First-principles data

compound & space group & theory & result \\
\hline
BiTe2Tl & R-3m, #166 & PET-MAD-S 1.6 (machine-learned potential) & cell volume V (hexagonal axes, 12 atoms) 428.3 Å³; volume per atom 35.69 Å³ \\
AsCuGeTe & R3m, #160 & DFT (LDA) & cell volume V (hexagonal axes, Z = 3) 284.7 Å³; volume per atom 23.72 Å³ \\
Ta2CCl2 & P-3m1 & r2SCAN+rVV10 & cell volume V (5 atoms) 84.35 Å³ \\
Al2Co3Zn & P4/mmm, #123 & PET-OMat-S (machine-learned potential) & cell volume V 70.03 Å³; number of formula units Z 1 \\
In5GaSb6 & Pm & DFT-PBE & cell volume V (12 atoms) 423.6 Å³ \\
Br12HgNi5 & C2/m, #12 & r2SCAN+U+rVV10 & cell volume V (36 atoms) 885.6 Å³ \\
BaCaO6Ti2 & P4/mmm, #123 & rigid-ion Morse (force field) & cell volume V (10 atoms) 121.1 Å³ \\
Al2Be4O7 & R3m, #160 & DFT-r2SCAN & cell volume V (hexagonal axes) 306.9 Å³; number of formula units Z 3; volume per atom 7.870 Å³ \\
BaSe4V & P-1, #2 & DFT-r2SCAN & cell volume V (Z = 2) 380.6 Å³ \\
MnO4Sr2 & I4/mmm, #139 & DFT-PBEsol & cell volume V (Z = 2) 175.6 Å³ \\
hcp Ag & P63/mmc, #194 & EAM (force field) & cell volume V 34.20 Å³; number of atoms in the cell 2 \\
Sm2BiO2 & I4/mmm & DFT-PBEsol & cell volume V 210.2 Å³; number of formula units Z 2 \\
InPbSb & P3m1, #156 & AM05 & cell volume V (Z = 1) 91.34 Å³; volume per atom 30.45 Å³ \\
AlCu3 & P3m1, #156 & PET-MAD-S 1.6 (machine-learned potential) & cell volume V 99.22 Å³; number of atoms in the cell 8 \\
ErSi & Cmcm, #63 & DFT-r2SCAN & cell volume V (Z = 4) 166.6 Å³ \\
YScAlN3 & P3m1 & PET-MAD-S 1.6 (machine-learned potential) & cell volume V 68.19 Å³; number of formula units Z 1 \\
CeLi2N2 & P-3m1, #164 & DFT-HSE06 & cell volume V 58.90 Å³; number of formula units Z 1 \\
fluorite-type H2La & Fm-3m, #225 & DFT-HSE06 & cell volume V (12 atoms) 180.6 Å³; volume per atom 15.05 Å³ \\
BiNbO4 & P-1 & DFT-HSE06 & cell volume V 331.2 Å³; number of formula units Z 4 \\
Cr5Se2Te6 & C2/m, #12 & DFT-r2SCAN & cell volume V 647.7 Å³; number of atoms in the cell 26; volume per atom 24.91 Å³ \\
Pd7Ti & I4/mmm, #139 & DFT-HSE06 & cell volume V 237.5 Å³; number of atoms in the cell 16; volume per atom 14.84 Å³ \\
hexagonal CW & P-6m2, #187 & DFT-PBEsol & cell volume V (2 atoms) 20.58 Å³ \\
2H-AsGa & - & DFT (LDA) & cell volume V 88.36 Å³; number of atoms in the cell 4 \\
NaCl-type BiSc & - & PET-OMat-S (machine-learned potential) & cell volume V (8 atoms) 220.4 Å³; volume per atom 27.55 Å³ \\